First-principles data

Sr24Ta8O43 in No. 1 by r²SCAN -> E_f -3.15 eV atom⁻¹
Zr2N2Se in No. 194 by PBEsol, with HSE06's band energies -> acoustic scattering fraction of the p-type resistivity ρ_ac/ρ (nearest 5%) 0.00 %, momentum relaxation time τ_m for holes 55 fs, c-axis hole mobility (tetragonal, trigonal or hexagonal crystal) 160 cm² V⁻¹ s⁻¹, mobility of holes along the most favourable axis, computed using full matrix elements 180 cm² V⁻¹ s⁻¹, magnitude of the Seebeck coefficient at a hole concentration of 10¹⁸ cm⁻³ in that model 400 μV/K, hole density-of-states effective mass (HSE06 bands) 0.62 m_e
Ba3P6O6N8 in P-3, Si on N's site, site 6g at 0.02 0.33 0.4, in equilibrium with the phases into which the crystal would decompose by r2SCAN with HSE06 band edges -> formation energy at the VBM for charge state +2 2.94 eV, formation energy at the VBM for charge state +1 4.17 eV, formation energy at the VBM for charge state 0 6.31 eV, formation energy at the VBM for charge state -1 9.43 eV
Bi4Te5S in No. 8, free holes by HSE06 + spin-orbit coupling -> S at carrier concentration 1e+18 cm⁻³ and T = 900 K -10 μV/K, S at carrier concentration 1e+19 cm⁻³ and T = 900 K 10 μV/K, S at carrier concentration 1e+20 cm⁻³ and T = 900 K 143 μV/K, S at carrier concentration 1e+21 cm⁻³ and T = 900 K 88 μV/K
AsI3 in No. 148 by r2SCAN+rVV10 -> mean on-site force constant Φ_ii of As 92 N/m, mean on-site force constant Φ_ii of I 54 N/m
CaNiCu in No. 74 by r²SCAN -> ħΩ_p 3.6 eV, rms Fermi velocity 0.49 ×10⁶ m/s, sum of the spin-up and spin-down DOS at the Fermi energy 0.33 per eV per atom, EPC constant λ 0.17, λ_tr 0.17, median phonon energy weighted by α_tr²F(ω)/ω 16 meV
Ca5Bi3F in No. 140 by r2SCAN+rVV10 and r2SCAN -> dimensionless Fröhlich coupling strength for electrons 0.459, electron-polaron binding energy E_b 9.3 meV, polaronic electron mass 0.15 m_e, dimensionless Fröhlich hole–phonon coupling constant 0.652, hole polaron binding energy 13 meV, effective mass of the hole polaron 0.30 m_e
CaMg2VF8 in No. 65 by r2SCAN + spin-orbit coupling -> spin part of the magnetisation 0.23 T